[r²SCAN+rVV10] amorphous Ge32Si29Te39 (remark: a learned potential made the glass): mass per unit volume = 4.689 g/cm3, Young modulus = 40.069 GPa, average CN = 3.223, mean bond distance = 2.532 Å, energy of formation = 0.095 eV/atom
[r²SCAN+rVV10] K2LiInAs2 (Cmce): bulk elastic modulus = 29 GPa